DFT results

Co<sub>2</sub>SiO<sub>4</sub> (cobalt orthosilicate) (Pnma, #62) by r2SCAN → total magnetic moment 1.50 μB/formula unit
ReF<sub>6</sub> (rhenium hexafluoride) (P-31m, #162) by EV93 (remark: another spin order may be lower) → total magnetic moment 1.00 μB/formula unit
Li2CoSnS4 (Pc) by r2SCAN → total magnetic moment 0.00 μB/formula unit
KCo<sub>2</sub>In<sub>9</sub> (P6/mmm, #191) by r2SCAN → total magnetic moment 0.00 μB/formula unit
Mn2CoCuZn4 (Pmmm) by BEEF-vdW (remark: another spin order may be lower) → total magnetic moment 6.69 μB/formula unit
antiperovskite Sr<sub>3</sub>BiN by r2SCAN → total magnetic moment 0.00 μB/formula unit
LiCeCu<sub>2</sub>P<sub>2</sub> (P-3m1, #164) by r2SCAN → total magnetic moment 0.90 μB/formula unit
Co3Ni2Pd2 (C2/m) by r2SCAN → total magnetic moment 8.01 μB/formula unit
Na<sub>2</sub>BaMn(PO<sub>4</sub>)<sub>2</sub> (P-3m1, #164) by r²SCAN+U (remark: the magnetic order is undecided) → total magnetic moment 0.00 μB/formula unit
PdPtS<sub>4</sub> (P2<sub>1</sub>/c, #14) by r²SCAN+rVV10 → total magnetic moment 0.00 μB/formula unit
EuSc2ThO6 (Pmc2_1) by r2SCAN (remark: the magnetic order is undecided) → total magnetic moment 7.0 μB/formula unit
BaMg2MnH8 (P4_2/mmc) by r2SCAN → total magnetic moment 0.00 μB/formula unit
KMoO<sub>2</sub> (R-3m, #166) by HSE06 → total magnetic moment 0.00 μB/formula unit
Ti<sub>3</sub>CN<sub>2</sub> (Immm, #71) by r2SCAN → total magnetic moment 0.00 μB/formula unit
O3-NaTiO2 (R-3m) by r²SCAN+U → total magnetic moment 0.00 μB/formula unit
orthorhombic antiperovskite Sr<sub>3</sub>SiO by HSE06 → total magnetic moment 0.00 μB/formula unit